## HfZr₂Fe intermetallic [C2/m, #12]
r2SCAN results
unit cell volume: 318.1 Å³
number of atoms in the cell: 16

## ordered Mg₀.₅Cd₀.₅Se [P3m1, #156]
PBEsol results
unit cell volume (4 atoms): 108.9 Å³
volume per atom: 27.21 Å³

## potassium bismuth titanium oxide (KBiTi₂O₆) [I4̄2m, #121]
PBEsol results
unit cell volume: 232.5 Å³
number of formula units Z: 2

## Zn₅SeTe₄ [Imm2, #44]
Stillinger-Weber (force field) results
unit cell volume: 544.0 Å³
number of formula units Z: 2